Calculated properties

NdCuOTe [P4/nmm] | r2SCAN | Fröhlich coupling constant α for electrons: 1.52 | binding energy of the electron polaron: 52 meV | electron polaron mass: 1.3 m_e | Fröhlich electron-phonon coupling parameter for holes: 1.34 | hole-polaron binding energy E$_{b}$: 46 meV | polaron effective mass m$_{p}$* (holes): 0.80 m_e
barium metagermanate [P$\bar{6}$2m] | r2SCAN | Fröhlich coupling constant α for electrons: 2.65 | binding energy of the electron polaron: 121 meV | electron polaron mass: 0.73 m_e | mean energy of the longitudinal polar phonons: 44 meV
SrYAgTe$_{2}$Se [Cmcm] | r2SCAN+rVV10 and r2SCAN | Fröhlich coupling constant α for electrons: 1.29 | binding energy of the electron polaron: 28 meV | electron polaron mass: 0.70 m_e | Fröhlich electron-phonon coupling parameter for holes: 1.14 | hole-polaron binding energy E$_{b}$: 25 meV | polaron effective mass m$_{p}$* (holes): 0.50 m_e
NdP$_{3}$O$_{9}$·3H$_{2}$O [P$\bar{6}$] | r2SCAN | Fröhlich coupling constant α for electrons: 2.77 | binding energy of the electron polaron: 174 meV | electron polaron mass: 0.93 m_e | mean energy of the longitudinal polar phonons: 61 meV
BaTeS$_{2}$ [Imm2] | r2SCAN+rVV10 and r2SCAN | Fröhlich coupling constant α for electrons: 1.80 | binding energy of the electron polaron: 41 meV | electron polaron mass: 1.7 m_e | Fröhlich electron-phonon coupling parameter for holes: 1.26 | hole-polaron binding energy E$_{b}$: 28 meV | polaron effective mass m$_{p}$* (holes): 0.70 m_e
blödite-type Na$_{2}$Zn(SO$_{4}$)$_{2}$·4H$_{2}$O | r2SCAN | Fröhlich coupling constant α for electrons: 3.40 | binding energy of the electron polaron: 190 meV | electron polaron mass: 1.1 m_e | Fröhlich electron-phonon coupling parameter for holes: 18.3 | mean energy of the longitudinal polar phonons: 53 meV
AlTa(PO$_{4}$)$_{2}$(SO$_{4}$) [Cc] | r2SCAN | Fröhlich coupling constant α for electrons: 6.19 | Fröhlich electron-phonon coupling parameter for holes: 6.92 | mean energy of the longitudinal polar phonons: 83 meV
zirconium oxydifluoride [Pca2$_{1}$] | r2SCAN+rVV10 and r2SCAN | Fröhlich coupling constant α for electrons: 6.96 | Fröhlich electron-phonon coupling parameter for holes: 6.57 | mean energy of the longitudinal polar phonons: 66 meV
silver(I) nitrate [R3c] | r2SCAN | Fröhlich coupling constant α for electrons: 6.00 | Fröhlich electron-phonon coupling parameter for holes: 11.7 | mean energy of the longitudinal polar phonons: 25 meV
Mg$_{4}$SiS$_{6}$ [Cc] | r2SCAN | Fröhlich coupling constant α for electrons: 1.83 | binding energy of the electron polaron: 62 meV | electron polaron mass: 0.56 m_e | Fröhlich electron-phonon coupling parameter for holes: 3.05 | hole-polaron binding energy E$_{b}$: 107 meV | polaron effective mass m$_{p}$* (holes): 2.3 m_e
ErS2 [P21/c] | r2SCAN | Fröhlich coupling constant α for electrons: 0.869 | binding energy of the electron polaron: 27 meV | electron polaron mass: 0.43 m_e | Fröhlich electron-phonon coupling parameter for holes: 1.12 | hole-polaron binding energy E$_{b}$: 35 meV | polaron effective mass m$_{p}$* (holes): 0.54 m_e
Pb2O(SO4) [C2/m] | r2SCAN | Fröhlich coupling constant α for electrons: 3.63 | binding energy of the electron polaron: 136 meV | electron polaron mass: 1.4 m_e | mean energy of the longitudinal polar phonons: 35 meV
Ag$_{2}$ZnSiO$_{4}$ [Pc] | r2SCAN | Fröhlich coupling constant α for electrons: 1.51 | binding energy of the electron polaron: 72 meV | electron polaron mass: 0.46 m_e | mean energy of the longitudinal polar phonons: 47 meV
AgSbSO$_{2}$F$_{6}$ [P2$_{1}$/c] | r2SCAN | Fröhlich coupling constant α for electrons: 27.4 | mean energy of the longitudinal polar phonons: 27 meV
Sr2Pt3O8 [C2/m] | r2SCAN | Fröhlich coupling constant α for electrons: 2.30 | binding energy of the electron polaron: 115 meV | electron polaron mass: 3.3 m_e | Fröhlich electron-phonon coupling parameter for holes: 3.18 | hole-polaron binding energy E$_{b}$: 164 meV | mean energy of the longitudinal polar phonons: 49 meV
Al$_{2}$GeO$_{4}$ [Ama2] | r2SCAN | Fröhlich coupling constant α for electrons: 2.72 | binding energy of the electron polaron: 194 meV | electron polaron mass: 1.7 m_e | Fröhlich electron-phonon coupling parameter for holes: 4.92 | hole-polaron binding energy E$_{b}$: 364 meV | mean energy of the longitudinal polar phonons: 69 meV